Computed values

Y2Ni9In (space group Cmmm, No. 65) was studied in r²SCAN, where its ρλ figure of merit along the worst transport axis equals 17.4 ×10⁻¹⁶ Ω m² and its spin polarization of the current equals 10 %.